Simulation summary

Compound & Symmetry & System & measured & Functional & Surface ionization potential [eV] \\
\hline
Ca5Sb2As2 & Cmce & (001) facet, top layer 2 Ca, then Sb, from the bulk band edges & - & DFT-HSE06 & 3.09 \\
MgIn2F4 (magnesium indium fluoride) & C2/c & (010) facet, top layer 2 F, then 2 In, from the bulk band edges & - & DFT-HSE06 & 4.17 \\
6H-ZnSe & - & (10-10) facet, top layer half a plane of ZnSe, then ZnSe, from the bulk band edges & ZnSe (F-43m): surface ionisation energy = 6.76 eV & DFT-r2SCAN & 6.02 \\
Cd2ZnSe3 (cadmium zinc selenide) & Imm2 & (010) facet, 6.3 Å thick layer & - & DFT-HSE06 & 5.99 \\
intermetallic TiAuIn & F-43m & (100) facet, top layer Au, then TiIn, from the bulk band edges & - & DFT-r2SCAN & 4.88 \\
ZnMnS2 (zinc manganese sulfide) & P3m1 & (11-20) facet, top layer ZnMnS2, then ZnMnS2, from the bulk band edges & - & DFT-HSE06 & 6.58 \\
Ba2SrRhO6 & C2/m & (001) surface, ending in half a plane of Sr over O, from the bulk band edges & - & DFT-r2SCAN & 2.97 \\
Pb2(SO4)F2 & C2/c & (31-1) facet, top layer PbO3F, then S, from the bulk band edges & - & DFT-HSE06 & 6.91 \\
Ba2La2CoTe2O12 & R-3 & (01-15) surface, ending in O (out of TeO3) over LaO2, Ba, O, TeO2 (out of TeO3), Co, TeO3, O, Ba, LaO2, LaO2, Ba, O, TeO3 and Co, from the bulk band edges & - & r2SCAN+U & 5.55 \\
In2PAs & Pmc21 & (010) surface, 7.3 Å film & - & optB86b-vdW & 5.02 \\
stoiberite (Cu5V2O10) & - & (001) facet, top layer Cu, then 2 O, CuO and CuVO, from the bulk band edges & - & DFT-HSE06 & 7.37 \\
CaF2 & Fm-3m & (311) surface, 4.9 Å film & CaF2 (Fm-3m): surface ionisation energy = 11.96 eV (printed as work function, Fermi energy plus half the gap) & SG4 & 6.44 \\